Computed values

r²SCAN+rVV10 predicts that single-layer WS$_2$ supported on HfSiS has a unrelaxed work of separation of 0.294 J/m², a spacing of 3.33 Å, a work function of the contact of 4.78 eV and a change of vacuum level on adding the sheet of 0.0662 eV.

r²SCAN+rVV10 predicts that monolayer SnS on NiSi2(111) has a unrelaxed work of separation of 0.922 J/m², a spacing of 2.53 Å, a work function of the contact of 4.76 eV and a change of vacuum level on adding the sheet of -0.697 eV.

r²SCAN+rVV10 gives monolayer HfS2 on VS2 a unrelaxed work of separation of 0.264 J/m², a spacing of 3.288 Å, a work function of the contact of 5.682 eV and a change of vacuum level on adding the sheet of -0.058 eV.

r²SCAN+rVV10 predicts that single-layer WS$_2$ supported on Ca$_2$N has a unrelaxed work of separation of 1.40 J/m², a spacing of 2.59 Å, a work function of the contact of 3.57 eV and a change of vacuum level on adding the sheet of 0.817 eV.

r²SCAN+rVV10 predicts that monolayer SnS2 on Ga(010) (remark: the sheet didn't stay whole) has a unrelaxed work of separation of 7.498 J/m², a spacing of 1.457 Å, a work function of the contact of 4.900 eV and a change of vacuum level on adding the sheet of 1.236 eV.

r²SCAN+rVV10 gives monolayer HfS2 on Td-MoTe2 a unrelaxed work of separation of 0.254 J/m², a spacing of 3.32 Å, a work function of the contact of 4.75 eV and a change of vacuum level on adding the sheet of 0.392 eV.

r²SCAN+rVV10 gives single-layer GaSe supported on Au(110) a unrelaxed work of separation of 0.596 J/m², a spacing of 2.60 Å, a work function of the contact of 5.01 eV and a change of vacuum level on adding the sheet of -0.863 eV.

r²SCAN+rVV10 predicts that single-layer BiOCl supported on Pt(111) has a unrelaxed work of separation of 0.460 J/m², a spacing of 2.94 Å, a work function of the contact of 5.87 eV and a change of vacuum level on adding the sheet of -0.661 eV.

r²SCAN+rVV10 gives single-layer GaS supported on NiTe$_2$ a unrelaxed work of separation of 0.235 J/m², a spacing of 3.56 Å, a work function of the contact of 4.65 eV and a change of vacuum level on adding the sheet of -0.128 eV.

r²SCAN+rVV10 gives single-layer antimonene supported on Pb(111) a unrelaxed work of separation of 0.423 J/m², a spacing of 3.21 Å, a work function of the contact of 3.90 eV and a change of vacuum level on adding the sheet of 0.215 eV.

r²SCAN+rVV10 predicts that single-layer WSe$_2$ supported on Cu(100) has a unrelaxed work of separation of 0.855 J/m², a spacing of 2.48 Å, a work function of the contact of 4.66 eV and a change of vacuum level on adding the sheet of -0.445 eV.

r²SCAN+rVV10 gives single-layer MoSe$_2$ supported on Bi(01$\bar{1}$2) a unrelaxed work of separation of 0.355 J/m², a spacing of 3.387 Å, a work function of the contact of 4.095 eV and a change of vacuum level on adding the sheet of 0.260 eV.